Computed values

Calculations on Al2CO (R-3m) with r2SCAN yield a magnetic moment of 0.00 μB per formula unit. Calculations on FePt3Cd2 (P4/mmm) with LDA (remark: another spin order may be lower) yield a magnetic moment per formula unit of 3.48 μB.